DFT results

C5H7BClNO2 in Pc, #7 by r2SCAN+rVV10 => hole effective mass at 23° from [101] 3.6 m_e, hole effective mass at 9° from [10−1] 17 m_e, mh* along b 45 m_e